Calculated properties

1. niobium tungsten sulfide (NbWS4) in #6: r²SCAN+rVV10 total magnetic moment per formula unit 0.00 μ_B
2. In3Si2H2S3 in P21/m: r²SCAN+rVV10 magnetic moment per formula unit 0.00 μB
3. Na3Au(CO3)2 in #12: r2SCAN meta-GGA magnetic moment 0.00 μB/formula unit
4. Mn2Al4O9 in Pbam: r2SCAN meta-GGA (remark: another spin order may be lower) magnetic moment 8.00 μB per formula unit
5. SrBiO2I in #63: r²SCANh magnetic moment per formula unit 0.00 μB
6. Li3Fe2(PO4)3 in #148: r²SCAN+U net magnetic moment 0.00 μB/formula unit
7. indium aluminum nitride (InAlN2) in #33: r²SCAN+rVV10 net moment 0.00 μB/formula unit
8. Sc-Al compound Sc3Al in #194: r2SCAN meta-GGA total spin moment 1.55 μB per formula unit